Simulation summary

## CoPtAl2 [Pmc21, #26]
optB88-vdW results
cell volume: 111.9 Å³
number of atoms in the cell: 8
volume per atom: 13.99 Å³

## dolomite (CaMgC2O6)
vdW-DF3-opt1 results
volume of the unit cell (hexagonal axes, 30 atoms): 317.2 Å³
volume per atom: 10.57 Å³

## Mo2Te3Se [P21/m, #11]
r²SCAN+rVV10 results
cell volume V (12 atoms): 294.4 Å³
volume per atom: 24.53 Å³

## ZrMo2N4 [Immm, #71]
DFT-r2SCAN results
volume of the conventional unit cell: 149.7 Å³
number of atoms in the cell: 14
volume per atom: 10.69 Å³

## CoPdAg2In [P3m1, #156]
DFT-PBEsol results
unit cell volume: 87.49 Å³
number of atoms in the cell: 5

## TaRhCu4 [F-43m, #216]
rev-vdW-DF2 results
conventional cell volume: 305.8 Å³
number of atoms in the cell: 24
volume per atom: 12.74 Å³

## CsRbNbI6 [F-43m]
DFT (LDA) results
conventional cell volume (Z = 4): 1348 Å³
volume per atom: 37.43 Å³

## Pd2CuAu [P4/mmm, #123]
DFT-HSE06 results
remark: doubtful: it relaxed to a cell whose proportions differ from the given one's by over 8%
volume of the conventional unit cell: 59.68 Å³
number of atoms in the cell: 4

## InGa2BSb3P [Cm]
DFT-r2SCAN results
cell volume V: 405.3 Å³
number of formula units Z: 2

## Ga5P3As2 [R3m, #160]
DFT-PBE results
unit cell volume (hexagonal axes): 658.8 Å³
number of formula units Z: 3

## Cd2ZnS3 [I-4m2, #119]
DFT (LDA) results
unit cell volume: 262.3 Å³
number of atoms in the cell: 12

## tetragonal HfO2
DFT-PBEsol results
unit cell volume (6 atoms): 65.38 Å³

## zinc-blende HgSe [F-43m, #216]
r²SCAN+rVV10 results
cell volume V (Z = 4): 232.0 Å³

## In3Al3P3SbAs2 [P31m, #157]
DFT-PBE results
conventional cell volume (Z = 1): 309.2 Å³

## LiGaSb [P63/mmc]
PET-OMAD-S (machine-learned potential) results
cell volume (Z = 2): 121.4 Å³

## SrAu3Ag2 [P6/mmm, #191]
DFT-PBEsol results
unit cell volume: 123.8 Å³
number of formula units Z: 1

## Cu2SiSe3 [Cc, #9]
r²SCAN+rVV10 results
volume of the conventional unit cell: 489.4 Å³
number of formula units Z: 4
volume per atom: 20.39 Å³

## AuPd2CuSn2 [P3m1, #156]
DFT-HSE06 results
unit cell volume (6 atoms): 102.2 Å³
volume per atom: 17.03 Å³

## Sr2NiSbO6 [Fm-3m, #225]
optB88-vdW results
conventional cell volume (Z = 4): 502.2 Å³

## MnNiS2 [P4/mmm, #123]
MACE-MPA-0 (machine-learned potential) results
volume of the conventional unit cell: 59.04 Å³
number of formula units Z: 1

## SrCa5Mg3 [P63/mcm, #193]
DFT-r2SCAN results
unit-cell volume (18 atoms): 658.3 Å³

## K2ZnGeSe4 [P4/nbm, #125]
DFT-PBEsol results
volume of the conventional unit cell (Z = 2): 408.3 Å³

## Mo3W2Al [P4/mmm, #123]
PET-OMat-S (machine-learned potential) results
cell volume (6 atoms): 94.46 Å³

## FeCoMn2 [F-43m, #216]
MACE-MPA-0 (machine-learned potential) results
conventional cell volume (16 atoms): 177.9 Å³

## CsTl3In4Se6 [C2/m, #12]
HSE06+D3 results
volume of the unit cell (28 atoms): 861.8 Å³

## beta-tin Ge [I41/amd, #141]
GFN1-xTB (tight binding) results
unit cell volume (4 atoms): 76.96 Å³

## Zn4NiAu [P4/mmm]
DFT-HSE06 results
unit cell volume: 84.52 Å³
number of atoms in the cell: 6

## YLuTa2O8 [P2]
DFT-PBEsol results
volume of the conventional unit cell: 143.4 Å³
number of atoms in the cell: 12

## TiMo3Sn2 [P3m1, #156]
DFT-r2SCAN results
unit cell volume (78 atoms): 1647 Å³

## KRbH2F4 [I422]
DFT-r2SCAN results
conventional cell volume: 230.5 Å³
number of atoms in the cell: 16
volume per atom: 14.41 Å³

## MgNi2O4 [Pmma, #51]
r²SCAN+U results
cell volume (Z = 2): 139.3 Å³
volume per atom: 9.950 Å³

## SnSiC4N8 [P-43m, #215]
TM results
conventional cell volume: 340.9 Å³
number of formula units Z: 1